- N5NbWZr (Cmc21): DFT (r2SCAN) ρ 6.89 g/cm^3, cohesive energy Ec 6.54 eV per atom
- Bi2CaF11 (Ibam): DFT (r2SCAN) T_lum (film thickness 10 nm) 98 %, width of the hyperbolic frequency range 0.36 eV, avg. Im ε_inter for λ from 800 to 2500 nm 1.2
- TiW2Mn (P4/nmm): DFT (r2SCAN) a 4.344 angstrom, lattice parameter c 6.181 angstrom
- Cd3PbS4 (Pm-3m): DFT (LDA) heat of formation -0.57 eV per atom